titanium monophosphide in P6_3/mmc, #194 by r²SCAN => dip position in the reflection spectrum 660 nm, reflectivity at the dip 42 %
Al2Cu4MnSc in P4/mmm, #123 by r²SCAN => dip position in the reflection spectrum 440 nm, reflectivity at the dip 39 %
Sc2CaS3 in P-3m1, #164 by r²SCAN => dip position in the reflection spectrum 430 nm, reflectivity at the dip 5 %
CuY2As2 in P6_3/mmc, #194 by r²SCAN => dip position in the reflection spectrum 400 nm, reflectivity at the dip 33 %
Th4PdPt3 in Pmm2 by r²SCAN => dip position in the reflection spectrum 400 nm, reflectivity at the dip 38 %
PtMgCa in P-62m, #189 by r²SCAN => dip position in the reflection spectrum 410 nm, reflectivity at the dip 40 %
RhCoHfSc in F-43m, #216 by r²SCAN => dip position in the reflection spectrum 420 nm, reflectivity at the dip 40 %
Ga2CuLu in Cmcm, #63 by r²SCAN => dip position in the reflection spectrum 410 nm, reflectivity at the dip 49 %
ZnIn12Bi3 in P4/mmm by r²SCAN => dip position in the reflection spectrum 570 nm, reflectivity at the dip 81 %
Al3Au2Y3 in P-62m, #189 by r²SCAN => dip position in the reflection spectrum 410 nm, reflectivity at the dip 45 %
Ni2Zr2Hf in P4/mbm, #127 by r²SCAN => dip position in the reflection spectrum 400 nm, reflectivity at the dip 46 %
PtAlTe4 in C2/m by r²SCAN+rVV10 => dip position in the reflection spectrum 420 nm, reflectivity at the dip 42 %
Sc5Ir6Al in Immm by r²SCAN => dip position in the reflection spectrum 400 nm, reflectivity at the dip 31 %
Mo2CaGe2C in P4/mmm, #123 by r²SCAN => dip position in the reflection spectrum 440 nm, reflectivity at the dip 44 %
Al4Ag in I4/mmm, #139 by r²SCAN => dip position in the reflection spectrum 700 nm, reflectivity at the dip 80 %
AgPt9Sc2 in P4/mmm, #123 by r²SCAN => dip position in the reflection spectrum 660 nm, reflectivity at the dip 52 %